Calculations on RhBa4TeI2 [P2/m] with r2SCAN+rVV10 yield a volume of the conventional unit cell of 328.8 Å³, a number of formula units Z of 1 and a volume per atom of 41.10 Å³.

With SevenNet-l3i5 (machine-learned potential), we obtain for IrPtSi [P4/nmm] a volume of the conventional unit cell of 90.66 Å³ and a number of formula units Z of 2.

With PET-OMat-S (machine-learned potential), we obtain for VBa2SbO6 [Fm-3m] a volume of the conventional unit cell of 555.1 Å³ and a number of formula units Z of 4.

With DFT-r2SCAN, we obtain for RhAsSe [Pmn21] a volume of the conventional unit cell (Z = 2) of 109.7 Å³.

Calculations on Y2Sc2AlN5 [R-3m] with PET-OMat-S (machine-learned potential) yield a volume of the conventional unit cell (hexagonal axes, Z = 3) of 365.0 Å³.

With PET-MAD-S 1.6 (machine-learned potential), we obtain for AlAgTl4H8 [Cmmm] a volume of the conventional unit cell of 491.6 Å³, a number of formula units Z of 2 and a volume per atom of 17.56 Å³.

Calculations on Ta5N6 [P63/mcm] with DFT-r2SCAN yield a volume of the conventional unit cell (Z = 2) of 251.5 Å³ and a volume per atom of 11.43 Å³.

Calculations on L12 Pt3Y with revPBE+D3 yield a volume of the conventional unit cell of 66.44 Å³ and a number of atoms in the cell of 4.